Simulation summary

(110) orthorhombic Hg2MgS3 surface [Imm2], outermost layer half a plane of Mg, subsurface S by r2SCAN+rVV10 -> calculated gap at face 0.66 eV
Nb3Au2 [I4/mmm] by PBEsol with spin–orbit coupling -> electron phonon coupling lambda 0.48, three lowest branches share of lambda 27 %, superconducting temperature 0.87 K, superconducting temperature anisotropic 1.0 K, superconducting temperature by McMillan's formula 1.0 K, superconducting temperature by Allen and Dynes formula 1.0 K
orthorhombic CsCuSe [Cmcm], [100] axis strained by +2.4%, remaining dimensions unchanged by GGA-PBEsol -> lowest optical phonon at the zone centre (negative if imaginary) 21.54 cm⁻¹, mean electronic relative permittivity 4.512, long-wavelength refractive index (mean over directions) 2.124
orthorhombic BiO7Y3 [Cmcm], free carriers (electrons) by HSE06 with spin–orbit coupling -> Seebeck coefficient at 300 K (doping 1e+18 per cm³) -439 μV/K, Seebeck coefficient at 300 K (doping 1e+19 per cm³) -246 μV/K, Seebeck coefficient at 300 K (doping 1e+20 per cm³) -89 μV/K, Seebeck coefficient at 300 K (doping 1e+21 per cm³) -23 μV/K
monoclinic Nd2PaRb2S6 [C2/m] by HSE (remark: 4f levels left out) -> calculated band gap 1.87 eV
cubic BiK2Se3Tl [P213] by r2SCAN+rVV10 -> volume 31.6 Å³ per atom
monoclinic Hf2N2Ti [C2/m] by r²SCAN -> width of hyperbolic range 0.00 eV, mean interband ε2 from 800 to 2500 nm 32
Cu2CdSiSe2S2 [Pmn21], random alloy by r²SCAN -> energy of formation -0.55 eV per atom
monoclinic PdPt2Zn [P21/m] by r²SCAN -> states at Fermi level with spin-orbit coupling 0.70 per eV per atom
rhombohedral Ba2GeNi2 [R-3m] by r2SCAN+rVV10 -> plasma frequency 3.45 eV, rms Fermi velocity 4.66 ×10⁵ m/s, resistivity times mean free path 21.5 ×10⁻¹⁶ Ω m², lowest plasma frequency 1.55 eV, highest plasma frequency 4.08 eV, resistivity times mean free path along best axis 16.0 ×10⁻¹⁶ Ω m²
ClNa by r²SCAN -> mean Bader charge (Na) 0.88 e, mean Bader charge (Cl) -0.88 e
tetragonal CeO8PaTi2 [I-4] by HSE -> calculated band gap 1.69 eV